Formula	Symmetry	Theory	Result
La3YP4	Cmmm	r2SCAN+rVV10	La 5d contribution to N(EF) in states per eV per La atom 0.018; La 4f contribution to N(EF) in states per eV per La atom 0.010; Y 4d contribution to N(EF) in states per eV per Y atom 0.015; P 3p contribution to N(EF) in states per eV per P atom 0.041
Pd8Sn2As	P4/mmm	r2SCAN	Pd 4d contribution to N(EF) in states per eV per Pd atom 0.31; Sn 5s contribution to N(EF) in states per eV per Sn atom 0.035; Sn 5p contribution to N(EF) in states per eV per Sn atom 0.45; As 4s contribution to N(EF) in states per eV per As atom 0.14; As 4p contribution to N(EF) in states per eV per As atom 0.44
Pd4RhV5	P4/mmm	r2SCAN	V 3d contribution to N(EF) in states per eV per V atom 1.12; Rh 4d contribution to N(EF) in states per eV per Rh atom 0.26; Pd 4d contribution to N(EF) in states per eV per Pd atom 0.33
dicopper selenide	C2/m	r2SCAN+rVV10	Cu 3d contribution to N(EF) in states per eV per Cu atom 0.056; Se 4p contribution to N(EF) in states per eV per Se atom 0.21
Ga2Ni2Ce3	Pbcm	r2SCAN	Ce 5d contribution to N(EF) in states per eV per Ce atom 0.71; Ce 4f contribution to N(EF) in states per eV per Ce atom 1.68; Ni 3d contribution to N(EF) in states per eV per Ni atom 0.37; Ga 4s contribution to N(EF) in states per eV per Ga atom 0.017; Ga 4p contribution to N(EF) in states per eV per Ga atom 0.38
Zn2Ba3Sb4	C2/m	r2SCAN+rVV10	Ba 5d contribution to N(EF) in states per eV per Ba atom 0.19; Zn 3d contribution to N(EF) in states per eV per Zn atom 0.007; Sb 5s contribution to N(EF) in states per eV per Sb atom 0.032; Sb 5p contribution to N(EF) in states per eV per Sb atom 0.40
InRhBaGe	P4/nmm	r2SCAN	Ba 5d contribution to N(EF) in states per eV per Ba atom 0.29; Rh 4d contribution to N(EF) in states per eV per Rh atom 0.12; In 5s contribution to N(EF) in states per eV per In atom 0.050; In 5p contribution to N(EF) in states per eV per In atom 0.42; Ge 4s contribution to N(EF) in states per eV per Ge atom 0.005; Ge 4p contribution to N(EF) in states per eV per Ge atom 0.10
Cu4Zn	C2/m	r2SCAN	Cu 3d contribution to N(EF) in states per eV per Cu atom 0.093; Zn 3d contribution to N(EF) in states per eV per Zn atom 0.008
FeLa6	Pnma	r2SCAN	La 5d contribution to N(EF) in states per eV per La atom 0.83; La 4f contribution to N(EF) in states per eV per La atom 0.089; Fe 3d contribution to N(EF) in states per eV per Fe atom 0.41
AgTi2N	Cmcm	r2SCAN	Ti 3d contribution to N(EF) in states per eV per Ti atom 0.70; Ag 4d contribution to N(EF) in states per eV per Ag atom 0.061; N 2p contribution to N(EF) in states per eV per N atom 0.040
SnZn2Ca3	Cmmm	r2SCAN	Ca 3d contribution to N(EF) in states per eV per Ca atom 0.53; Zn 3d contribution to N(EF) in states per eV per Zn atom 0.005; Sn 5s contribution to N(EF) in states per eV per Sn atom 0.029; Sn 5p contribution to N(EF) in states per eV per Sn atom 0.39
SrCu5Zn7	Imm2	r2SCAN	Sr 4d contribution to N(EF) in states per eV per Sr atom 0.92; Cu 3d contribution to N(EF) in states per eV per Cu atom 0.095; Zn 3d contribution to N(EF) in states per eV per Zn atom 0.007